## intermetallic Hf4RuRh3 [I4/mmm, No. 139], Nb dopant on a Hf site, 1 in 16
r²SCAN results
electronic DOS in a window of about ±0.4 eV centered on the Fermi energy: 0.767 states/eV per atom

## V3Te4 [P63/m]
r²SCAN+rVV10 results
11 component of the elastic stiffness tensor in Voigt notation: 64.7 GPa
12 component of the elastic stiffness tensor in Voigt notation: 21.5 GPa
13 component of the elastic stiffness tensor in Voigt notation: 25.2 GPa
33 component of the elastic stiffness tensor in Voigt notation: 73.1 GPa
44 component of the elastic stiffness tensor in Voigt notation: 39.7 GPa

## chromium manganese iron antimonide CrMnFeSb [F-43m, No. 216]
r²SCAN results
rigidity modulus: 51.5 GPa
Young's modulus of elasticity: 133 GPa
Poisson ratio: 0.29
calculated density: 8.05 g/cm³
B: 104 GPa
universal anisotropy factor AU: 2.9

## intermetallic HfV2Al4 [I4/mmm, No. 139], on the lattice of HfV2Ga4
GGA-PBEsol results
remark: without LO-TO splitting
highest-frequency Γ mode without LO–TO splitting: 454 1/cm

## intermetallic Y5In4Ga [P4/mmm, No. 123]
r²SCAN results
mean Y Bader volume: 18.3 Å³
mean In Bader volume: 33.9 Å³
mean Ga Bader volume: 29.5 Å³

## Hf3MoSe5Te3 [P3m1, No. 156]
rev-vdW-DF2 results
electronic DOS in a window of about ±0.4 eV centered on the Fermi energy: 0.385 states/eV per atom

## CsLiSeO4 [F-43m, No. 216], (110) surface, 8.6 Å film
MACE-MPA-0 (machine-learned potential) results
γ_surf: 0.4 J/m2

## La5Sb4S [I4/m], (310) surface
r²SCAN results
γ_surf: 0.5 J/m2

## barium silicide BaSi2 [P4_332, No. 212], Ni dopant on a Si site, 1 in 16
HSE results
substitution energy E_sub: 0.0 eV

## intermetallic TiAuAl [P6_3/mmc, No. 194], (11-20) surface, 6.6 Å film
MGGAC results
electronic DOS in a window of about ±0.2 eV centered on the Fermi energy: 0.993 states/eV per atom

## intermetallic CaNiIr [Imma, No. 74]
r²SCAN results
rigidity modulus: 59 GPa

## chalcopyrite AgAlS2, Sc dopant on an Al site, 6.25% Sc
r²SCAN results
calculated width of the largest electronic gap close to EF: 2.483 eV
calculated E_LUMO − E_HOMO: 2.483 eV
experimental value: undoped AgAlS2 (chalcopyrite, I-42d): band gap 3.13 eV

## silver zinc aluminum sulfide AgZn2AlS4 [I-42m, No. 121]
r²SCAN results
electric field gradient Vzz at Ag: 3.08 ×10²¹ V/m²
asymmetry parameter of the electric field gradient at Ag: 0.00
electric field gradient Vzz at Zn: 1.25 ×10²¹ V/m²
asymmetry parameter of the electric field gradient at Zn: 0.00
magnitude of e²qQ/h at the Zn site: 3.69 MHz
highest nuclear quadrupole resonance frequency of zinc: 1.11 MHz

## KLuP2S6 [P-1, No. 2]
r²SCAN results
mh* (2° from c*): 1.3 m_e
valence-band hole effective mass at an angle of 12° to a: 1.6 m_e
hole effective mass mh* at 13° from [010]: 9.3 m_e

## intermetallic CoSn [P6_3/mmc, No. 194]
SOGGA results
lowest Γ-point phonon frequency excluding acoustic modes (imaginary reported as negative): 152.8 1/cm

## RbPbGeO3F [P-6m2, No. 187]
WC results
calculated smallest valence-to-conduction band gap at the same k-point: 3.080 eV

## intermetallic La2MgZn [P4/mmm, No. 123]
r²SCAN results
bulk elastic modulus: 40 GPa

## intermetallic Cr4Ru [I4/m, No. 87]
r²SCAN results
average Bader charge of Cr: 0.27 e
average Bader charge of Ru: -1.09 e

## gadolinium yttrium fluoride GdYF6 [P-6, No. 174]
r²SCAN results
hole effective mass in the ab plane: 19 m_e
effective mass of holes in the c direction: 6.9 m_e

## cesium rubidium uranium fluoride CsRb2UF6 [R3, No. 146]
r²SCAN+U results
energy above hull (E_hull): 45 meV per atom
calculated density: 4.48 g/cm³

## stannite Cu2HgSnSe4 [I-42m, No. 121]
r²SCAN results
lowest Γ-point phonon frequency excluding acoustic modes (imaginary reported as negative): 35.99 1/cm

## niobium tungsten sulfide Nb3WS8 [C2/m, No. 12]
rVV10 results
remark: without LO-TO splitting
highest-frequency Γ mode without LO–TO splitting: 381 1/cm

## TiMnGa4 [P4/mmm]
r²SCAN results
bulk elastic modulus: 90 GPa

## intermetallic SrIr2InSn [P4/nmm, No. 129]
r²SCAN results
N(EF) with SOC: 0.41 per eV per atom